crystal; symmetry; system; theory; remark; result
Zr2CoCuSn2; P3m1; (0001) surface; r²SCAN; -; γ_surf 1.66 J m-2
Y2Ni2Pd intermetallic; Immm, no. 71; -; r²SCAN; metallic, and in good metals electrons carry most of the heat; "B/G 4.49; longitudinal speed of sound 4.32 km s⁻¹; transverse speed of sound 1.79 km s⁻¹; mean sound speed 2.02 km s⁻¹; Debye temperature θD 228 K; minimal lattice thermal conductivity (k_min) 0.63 W/m-K"
TiInTl3GeO10; P21/m, no. 11; -; HSE; -; theoretical VBM–CBM gap 1.77 eV
trigonal BiPO4(0001)/cubic spinel ZnAl2S4(111) interface; -; -; r2SCAN+rVV10 with HSE06 band edges; -; valence band offset ΔEv (positive if lower in ZnAl2S4) -2.00 eV
magnesium manganese tin sulfide (MgMnSnS4); Imma, no. 74; -; r²SCAN; -; "Mn 3d partial density of states at the Fermi level per eV per Mn atom 0.18; Sn 5s partial density of states at the Fermi level per eV per Sn atom 0.049; Sn 5p partial density of states at the Fermi level per eV per Sn atom 0.003; S 3p partial density of states at the Fermi level per eV per S atom 0.11"
Pd3Zn on amorphous SiO2; -; -; r2SCAN with HSE06 band edges; "a learned potential made the glass; doubtful"; EF − Ev at the interface 4.443 eV
MgGeO3; Pbca; -; r²SCAN; -; "rms vibrational amplitude of magnesium along a single axis at T = 0 K 0.050 angstrom; rms vibrational amplitude of germanium along a single axis at T = 0 K 0.034 angstrom; rms vibrational amplitude of oxygen along a single axis at T = 0 K 0.055 angstrom"
YCu4Al2 intermetallic; I4/mmm, no. 139; -; PET-MAD-S 1.6 (machine-learned potential); -; lowest optical-branch frequency at the BZ center (negative for an imaginary mode) 112.7 1/cm
V2CAs; P63/mmc, no. 194; -; r²SCAN; -; "intraband plasma energy at the r2SCAN level 4.10 eV; ρ(300 K) for 8 nm × 8 nm wire from r2SCAN 32.5 uOhm cm; r2SCAN electron-phonon resistivity at 77 K in the Ziman approximation 2.05 uOhm cm; Drude momentum relaxation time at T = 300 K calculated with r²SCAN 10.0 fs; r2SCAN phonon-limited TCR at 300 K 0.439 % per K; resistivity anisotropy ρ_max/ρ_min (r2SCAN) 1.58"
scandium tin oxide (Sc6Sn2O); P-3m1, no. 164; -; r²SCAN; -; "shear modulus G 49 GPa; elastic modulus 124 GPa"
SrCeAlS4; P21/m; -; r²SCAN; -; total magnetic moment per atom 0.00 μB per atom
Mg2Pt3Al intermetallic; Cmmm, no. 65; -; r²SCAN; -; "Pt 5d partial density of states at the Fermi level per eV per Pt atom 0.13; Al 3p partial density of states at the Fermi level per eV per Al atom 0.26"
ordered Mg0.5Zn0.5Se0.5S0.5; P3m1, no. 156; -; r²SCAN; -; "rms vibrational amplitude of magnesium along a single axis at T = 0 K 0.060 angstrom; rms vibrational amplitude of zinc along a single axis at T = 0 K 0.049 angstrom; rms vibrational amplitude of selenium along a single axis at T = 0 K 0.043 angstrom; rms vibrational amplitude of sulfur along a single axis at T = 0 K 0.053 angstrom"
Na7O2At3; I4/mmm, no. 139; -; r²SCAN; -; "Vzz(O) -0.33 ×10²¹ V/m²; asymmetry parameter of the electric field gradient at O 0.00; abs(CQ) for O 0.207 MHz; maximum oxygen nuclear quadrupole resonance (NQR) frequency 0.062 MHz"
WCr4Al intermetallic; F-43m, no. 216; Sb incorporated on the Cr sublattice (Sb_Cr), 1 in 16; HSE; doubtful: it includes the strain energy of another functional's geometry; ΔE_sub 0.82 eV
AgZn2Al intermetallic; Pmmm, no. 47; -; r²SCAN; -; "ε2^inter(3 eV) 14; ε2^inter(5 eV) 2.8"
potassium lead mercury fluoride (K2PbHgF8); P2/m, no. 10; -; r²SCAN; -; "energy above the convex hull 23 meV atom⁻¹; crystal binding energy relative to isolated atoms 3.35 eV atom⁻¹; density 5.10 g/cm³; SOC-corrected formation energy -2.320 eV atom⁻¹"
indium sulfide (In6S7); P21/m, no. 11; -; r2SCAN+SOC; The undoped crystal's own electrons and holes change the coefficient by 10 μV/K or more up to 10¹⁸ per cm³ at 600 K and up to 10¹⁹ at 900 K, and the second set's often at heavier doping and lower temperature too. Those values, of which some even have their sign reversed, hang on the gap, and on giving electrons and holes the same relaxation time. r2SCAN usually makes a gap too narrow. HSE06 gives these bands a gap of 0.81 eV; "intrinsic thermopower at 300 K with a scattering rate proportional to the density of states -110 uV/K; intrinsic thermopower at 900 K with a scattering rate proportional to the density of states 18 uV/K"
Fe7Ga12 intermetallic; P-1, no. 2; -; r²SCAN; -; heat of formation -0.06 eV atom⁻¹
CaCoNi intermetallic; Imma, no. 74; -; r²SCAN; -; "Bader partial charge averaged over Ca sites 1.25 e; Bader partial charge averaged over Co sites -0.49 e; Bader partial charge averaged over Ni sites -0.75 e"
magnesium manganese oxide (MgMnO2); R-3m, no. 166; temperature: 300, grain: 20; Boltzmann equation in the hybrid HSE06; without scattering by spins; "orientationally averaged κph at T = 300 K from the BTE with HSE06 force constants 11.80 W/m-K; HSE06-BTE phonon thermal conductivity at 300 K, minimised over all directions 10.89 W/m-K; κL anisotropy (max/min) at 300 K from the HSE06 phonon BTE 1.13; average lattice thermal conductivity at 300 K for a grain size of 20 nm (HSE06) 5.7 W/m-K"
LaPdZn2; Cmcm; -; r²SCAN; -; "abs(CQ) for Pd 276 MHz; maximum palladium nuclear quadrupole resonance (NQR) frequency 82.5 MHz; Vzz(Zn) -1.64 ×10²¹ V/m²; asymmetry parameter of the electric field gradient at Zn 0.74; abs(CQ) for Zn 4.83 MHz; maximum zinc nuclear quadrupole resonance (NQR) frequency 1.33 MHz"
MgP2O6; P-31m, no. 162; -; LDA; -; volume per atom 8.5 A^3/atom
ilmenite-type MnGeO3; R-3, no. 148; -; r2SCAN+U; -; "rms vibrational amplitude of manganese in the c direction at 298 K 0.078 angstrom; rms displacement of Mn perpendicular to c at 298 K 0.076 angstrom; rms vibrational amplitude of germanium in the c direction at 298 K 0.064 angstrom; rms displacement of Ge perpendicular to c at 298 K 0.056 angstrom; rms vibrational amplitude of oxygen in the c direction at 298 K 0.076 angstrom; rms displacement of O perpendicular to c at 298 K 0.070 angstrom"
ordered Cs0.5Rb0.5YbP; P4mm, no. 99; -; r2SCAN+rVV10; -; "energy above the convex hull 48 meV atom⁻¹; crystal binding energy relative to isolated atoms 3.17 eV atom⁻¹; density 5.33 g/cm³; SOC-corrected formation energy -0.958 eV atom⁻¹"
SnRb2I2Br4; I4/mmm, no. 139; -; r2SCAN+rVV10; -; "energy above the convex hull 13 meV atom⁻¹; crystal binding energy relative to isolated atoms 2.81 eV atom⁻¹; density 4.40 g/cm³; SOC-corrected formation energy -1.253 eV atom⁻¹"
Co2Ni8OsPt9 intermetallic; I4/m, no. 87; (132) surface, slab: large; r²SCAN; -; "r²SCAN ΔE_ads(N) -0.89 eV; r²SCAN ΔE_ads(O) -0.22 eV; r2SCAN adsorption energy of N relative to that of O -0.67 eV"
Ni9O10; P-1; -; r2SCAN+U and HSE06; -; static relative permittivity 12.1
ordered Sc2Ga2.5Al0.5; P4/m, no. 83; -; r²SCAN; -; bulk modulus 90 GPa
V2RhGa; Pmmn; -; r²SCAN; -; total magnetic moment per atom 0.00 μB per atom
barium silver arsenide (BaAg6As2); P4/mmm, no. 123; -; r²SCAN; -; "Bader partial charge averaged over Ba sites 1.36 e; Bader partial charge averaged over Ag sites 0.00 e; Bader partial charge averaged over As sites -0.70 e"
ordered ScMg0.5Zn0.5Au2; R-3m, no. 166; -; r²SCAN; -; "Re(ε) at 633 nm -8.2; imaginary part of the relative permittivity at 633 nm 5.8"